Computed values

We ran PBE+U on ordered In$_{0.5}$Al$_{0.5}$V$_{2}$O$_{4}$ (C2/m) and found that its unit cell volume (56 atoms) is 639.0 Å³ and its volume per atom is 11.41 Å³.

When Ni$_{5}$RhWTa (Amm2) is calculated with MACE-MPA-0 (machine-learned potential), the unit cell volume is 201.7 Å³ and the number of atoms in the cell is 16.

When W$_{2}$InYN$_{6}$ (P31m) is calculated with r2SCAN, the unit cell volume (30 atoms) is 383.1 Å³ and the volume per atom is 12.77 Å³.

When Sn$_{2}$TiMnLa (I-4m2) is calculated with MACE-MPA-0 (machine-learned potential), the unit cell volume is 236.0 Å³, the number of formula units Z is 2 and the volume per atom is 23.60 Å³.